Calculated properties

We ran r²SCAN+D3(BJ)-ATM+SOC on I_Te in Sc4As3Te (space group Cmmm, no. 65) (on 1 of 4 sublattice sites) (remark: doubtful: it includes the strain energy of another functional's geometry) and found that its substitution energy is 0.80 eV.

We ran r²SCAN on Bi substituting for Ta in GdTaO4 (space group P2/c) (1 in 4) (remark: doubtful: it includes the strain energy of another functional's geometry) and found that its substitution energy is 8.20 eV.

We ran r²SCAN on Zn_Si in BC8 silicon (on 1 of 64 sublattice sites) and found that its substitution energy is 1.02 eV.

We ran MACE-MPA-0 (machine-learned potential) on Au_Zn (site 2 of 6) in Zn6MgSe5Te2 (space group R3m, no. 160) (on 1 of 18 sublattice sites) and found that its substitution energy is 1.20 eV.

When Se_Br (6-fold site) in ordered Rb0.5Li0.5Br (space group P4/nmm, no. 129) (on 1 of 16 sublattice sites) is calculated with GGA-PBEsol (remark: doubtful: the cell's symmetry or starting geometry may have kept it from a lower structure), the substitution energy is 3.11 eV.

We ran optPBE-vdW on vanadium on the Ga site in GaTi2C MAX phase (on 1 of 8 sublattice sites) (remark: doubtful: it includes the strain energy of another functional's geometry) and found that its substitution energy is 2.23 eV.

We ran LAK on As_Sc in Sc4C3 (space group I-43d, no. 220) (on 1 of 16 sublattice sites) (remark: doubtful: it includes the strain energy of another functional's geometry) and found that its substitution energy is 2.79 eV.

When Ag_Zn (site 1 of 4) in Zn4Hg3Te7 (space group Cm, no. 8) (on 1 of 12 sublattice sites) is calculated with r²SCAN+SOC (remark: doubtful: it includes the strain energy of another functional's geometry), the substitution energy is 0.99 eV.

When Cr_Mn in AlMnNb6 (space group Pm-3, no. 200) (on 1 of 4 sublattice sites) is calculated with SOGGA, the substitution energy is 0.41 eV.

We ran r²SCAN+D3(BJ) on Re_Ti in ordered Zr0.5Ti0.5Se2 (space group P2/m, no. 10) (on 1 of 4 sublattice sites) and found that its substitution energy is 3.65 eV.

We ran HSE on Fe_Mn in thortveitite-type manganese pyrophosphate (on 1 of 8 sublattice sites) (remark: not the ground state; doubtful: it includes the strain energy of another functional's geometry) and found that its substitution energy is 0.97 eV.

We ran LDA on P_C (next to 3 Mo and 3 Ti) in Mo3Ti5C2N2 (space group C2, no. 5) (on 1 of 6 sublattice sites) (remark: doubtful: it includes the strain energy of another functional's geometry) and found that its substitution energy is 1.72 eV.

When I_Te in PdSrTe (space group P63/mmc, no. 194) (on 1 of 18 sublattice sites) is calculated with r²SCAN+rVV10+SOC (remark: doubtful: it includes the strain energy of another functional's geometry), the substitution energy is 1.40 eV.

When Re_Cu in B2 CuPd (on 1 of 16 sublattice sites) is calculated with LDA (remark: doubtful: it includes the strain energy of another functional's geometry), the substitution energy is 0.82 eV.

When Cr substituting for In in Pd3In (space group Pm-3m) (1 in 8) is calculated with HSE (remark: doubtful), the substitution energy is 1.46 eV.